Q: What does r2SCAN meta-GGA give for Ni2Pd4CuZn (I4/mmm)?
A: The energy relative to competing phases is 59 meV per atom and the Fermi-level density of states is 0.62 per eV per atom.

Q: What does r2SCAN+rVV10 give for Bi2AcO4Cl (P4/mmm)?
A: The D_calc is 8.48 g/cm^3 and the E_coh per atom is 4.91 eV per atom.

Task: estimate the r2SCAN meta-GGA result for Ba2MgCl6 (Fm-3m).
Answer: r2SCAN high-frequency relative permittivity 3.23

Q: What does HSE06 hybrid DFT give for RbTaF6 (rubidium hexafluorotantalate) (Fm-3m)?
A: The calculated minimum vertical gap between the valence and conduction bands is 8.79 eV.